DFT results

crystal	symmetry	case	method	result
nickel platinum silicide NiPt3Si4	P2_1/m	-	r2SCAN	density 10.97 g/cm³; energy above competing phases 5 meV/atom; cohesive energy 5.68 eV/atom; states at Fermi level 0.25 per eV per atom
AlSe3Si	P-31m	electrons	HSE06 with spin–orbit coupling	Seebeck coefficient at 300 K (doping 1e+18 per cm³) -277 μV/K; Seebeck coefficient at 300 K (doping 1e+19 per cm³) -110 μV/K; Seebeck coefficient at 300 K (doping 1e+20 per cm³) -62 μV/K
CI12Sc7	R3	-	r2SCAN+rVV10	log moment slope with log volume 1.43; hydrostatic bulk modulus 21.9 GPa
Ca4GeO8Si	Cmmm	-	r2SCAN	energy of formation -3.0 eV/atom